AgCd2GaS4 (Pmn21) by r²SCAN+rVV10 with the gap of HSE06, with independent particles → largest principal refractive index at 1550 nm 2.37
LiBeSb (P63mc) by r²SCAN with the gap of HSE06, with independent particles → largest principal refractive index at 1550 nm 3.48